When the O 1s core level of Ag6SiO4(SO4) (I41/amd) (reference: IrO2, in space group 136) is calculated with r²SCAN, the binding energy from the valence band top is 530.06 eV, the binding energy shift is 0.06 eV, the initial state part of the shift is -1.30 eV and the screening part of the shift is 1.36 eV.
We ran r²SCAN with HSE06 band edges on a K$_{Ba}$ center in pseudowollastonite-type BaGeO$_3$ (Wyckoff 4c, x = 0.25, y = 0.25, z = 0) (remark: further charges may be stable) and found that its unpaired electrons (charge 0) is 1 and its unpaired electrons (charge -1) is 0.00.
We ran optB88-vdW on zirconium niobium antimonide (ZrNbSb) (#139) and found that its formation energy is -0.50 eV/atom.
When ordered ZrSe$_{0.5}$S$_{1.5}$ (#12) is calculated with r²SCAN+rVV10, the electrons per atom (filled shells, Zr 4d) is 2.6, the electrons per atom (filled shells, Se 4p) is 4.5, the band centre from the valence band top (filled shells, Se 4p) is -1.95 eV, the electrons per atom (filled shells, S 3p) is 4.6 and the band centre from the valence band top (filled shells, S 3p) is -2.55 eV.
We ran PET-OMAD-S (machine-learned potential) on Sr2SbBr (R-3m) (remark: without LO-TO splitting) and found that its highest zone-center phonon is 136 cm-1.
We ran r²SCAN on Y$_3$Mg$_2$Ir$_2$PdZn (#38) and found that its width of hyperbolic range is 0.00 eV and its mean interband ε2 from 800 to 2500 nm is 41.
When ordered Ca$_4$Mg$_{2.5}$Zn$_{0.5}$ (#65) (at 4 GPa) is calculated with r²SCAN, the density of states within about 0.4 eV of the Fermi level is 0.713 states/eV per atom.
We ran r²SCAN+U on zinc chromium oxide (Zn$_2$Cr$_3$O$_8$) (#186) and found that its magnetic moment is 0.46 μB/atom.
We ran SevenNet-l3i5+D3(BJ) (machine-learned potential) on intermetallic BaSrPt (#216) and found that its volume is 35.2 Å³/atom.
We ran r²SCAN on intermetallic Ba$_3$Zn$_3$Al (#12) and found that its electrons per atom (filled shells, Ba 5p) is 6.0, its band centre from the Fermi level (filled shells, Ba 5p) is -14.22 eV, its electrons per atom (filled shells, Zn 3d) is 10, its band centre from the Fermi level (filled shells, Zn 3d) is -7.26 eV, its electrons per atom (filled shells, Al 3p) is 3.5 and its band centre from the Fermi level (filled shells, Al 3p) is -1.68 eV.
When zirconium rhodium carbide (Zr$_3$RhC) (#63) is calculated with r²SCAN, the width of hyperbolic range is 0.00 eV and the mean interband ε2 from 800 to 2500 nm is 39.
When intermetallic Nb$_8$Pd (#69) is calculated with r²SCAN, the formation energy is -0.05 eV/atom.